PET-MAD-S 1.6 (machine-learned potential) gives CsTlSnF6 (No. 149) a lowest q = 0 optical phonon frequency ν_opt (minus sign if imaginary) of -43.08 cm-1.
r²SCAN+rVV10 gives AlO2H(100) (Pnma) grown on SnO2(110) (P42/mnm) a work of interfacial separation of 0.892 J/m^2, a shortest interatomic distance across the interface of 1.51 Å and an interface dipole (ID) of -1.37 eV.